{"formula": "cubic BaO3Zr", "sg": "#221", "xc": "r2SCAN0", "unit cell volume (5 atoms) [Å³]": 73.20}
{"formula": "S2SeZn3", "sg": "#119", "xc": "PET-OMAD-S (machine-learned potential)", "volume of the conventional unit cell [Å³]": 242.7, "number of formula units Z": 2, "volume per atom [Å³]": 20.23}
{"formula": "Au3Sb4Tb3", "sg": "#220", "xc": "r2SCAN", "unit cell volume [Å³]": 971.6, "number of atoms in the cell": 40}
{"formula": "GaIn3N4", "sg": "#6", "xc": "r2SCAN", "cell volume [Å³]": 116.1, "number of formula units Z": 1}
{"formula": "Cd8O2S5Se", "sg": "#6", "xc": "BEEF-vdW", "cell volume V (16 atoms) [Å³]": 391.0}
{"formula": "C6Nb5", "sg": "#193", "xc": "PBE", "cell volume (22 atoms) [Å³]": 264.3}
{"formula": "CHf2N", "sg": "#123", "xc": "revTPSS", "conventional cell volume [Å³]": 47.60, "number of formula units Z": 1}
{"formula": "H3InO3", "sg": "#148", "xc": "rev-vdW-DF2", "cell volume V (hexagonal axes) [Å³]": 766.9, "number of atoms in the cell": 84, "volume per atom [Å³]": 9.130}
{"formula": "AuO2Sr", "sg": "#12", "xc": "r2SCAN", "volume of the unit cell [Å³]": 253.1, "number of atoms in the cell": 16, "volume per atom [Å³]": 15.82}
{"formula": "SiSe2", "sg": "P21/c", "xc": "r2SCAN+rVV10", "unit cell volume (Z = 16) [Å³]": 1356}
{"formula": "Na2S6Sn2Zn", "sg": "#43", "xc": "r2SCAN0", "cell volume [Å³]": 2250, "number of formula units Z": 8}
{"formula": "AgNiYZn", "sg": "#160", "xc": "r2SCAN", "unit cell volume (hexagonal axes, Z = 3) [Å³]": 219.7}
{"formula": "PdRh5Ti3", "sg": "#193", "xc": "r2SCAN", "cell volume [Å³]": 259.2, "number of atoms in the cell": 18, "volume per atom [Å³]": 14.40}
{"formula": "Cd8GdPd2Tb", "sg": "#65", "xc": "PBE+U", "conventional cell volume [Å³]": 1083, "number of atoms in the cell": 48, "volume per atom [Å³]": 22.56}
{"formula": "CeP12Ru4", "sg": "#204", "xc": "r2SCAN+rVV10", "conventional cell volume [Å³]": 521.2, "number of formula units Z": 2, "volume per atom [Å³]": 15.33}
{"formula": "Ge2O6Ti", "sg": "#5", "xc": "rigid-ion Morse (force field)", "cell volume (Z = 2) [Å³]": 317.2}